Compound, Symmetry, System, Functional, ΔE_H (RPBE) [eV], ΔE_N (RPBE) [eV], DFT-RPBE ΔΔE_ads(H − N) [eV]
Hf3WC4, Pm-3m, (100) surface, RPBE, 0.00, -0.06, 0.06
Hf2CN, P4/mmm, (110) surface, RPBE, 0.27, 0.28, -0.01